DFT results

At the r²SCAN level, SrAgGe (space group P-6m2) shows a width of hyperbolic range of 0.57 eV and a mean interband ε2 from 800 to 2500 nm of 9.5. At the r²SCAN level, Nb5Rh4Pd (space group P4/mmm) shows a width of hyperbolic range of 0.00 eV and a mean interband ε2 from 800 to 2500 nm of 35. At the r²SCAN level, LuNi<sub>5</sub> (space group P6/mmm) shows a width of hyperbolic range of 0.00 eV and a mean interband ε2 from 800 to 2500 nm of 46. At the r²SCAN level, Zr6IrSn2 (space group P-62m) shows a width of hyperbolic range of 0.00 eV and a mean interband ε2 from 800 to 2500 nm of 30. According to r²SCAN, Zr<sub>8</sub>Ga<sub>2</sub>C<sub>3</sub>N<sub>3</sub> (space group P-3m1) has a width of hyperbolic range of 0.00 eV and a mean interband ε2 from 800 to 2500 nm of 35. At the r²SCAN level, Nb3AuC2 (space group P63/mmc) shows a width of hyperbolic range of 0.00 eV and a mean interband ε2 from 800 to 2500 nm of 50. At the r²SCAN level, Mg3Au2In (space group P4/mmm) shows a width of hyperbolic range of 0.00 eV and a mean interband ε2 from 800 to 2500 nm of 51. According to r²SCAN, Nb<sub>3</sub>V<sub>8</sub>Al (space group P3m1) has a width of hyperbolic range of 0.00 eV and a mean interband ε2 from 800 to 2500 nm of 60. According to r2SCAN+rVV10, SrPtSb (space group P-6m2) has a width of hyperbolic range of 0.43 eV and a mean interband ε2 from 800 to 2500 nm of 12. At the r²SCAN level, VFePd<sub>4</sub> (space group Pmmm) shows a width of hyperbolic range of 0.00 eV and a mean interband ε2 from 800 to 2500 nm of 47. According to r²SCAN, Ca<sub>3</sub>Pd<sub>3</sub>Ga<sub>8</sub> (space group C2/m) has a width of hyperbolic range of 0.00 eV and a mean interband ε2 from 800 to 2500 nm of 47. At the r²SCAN level, CaAu<sub>6</sub>Sb<sub>2</sub> (space group C2/m) shows a width of hyperbolic range of 0.00 eV and a mean interband ε2 from 800 to 2500 nm of 39.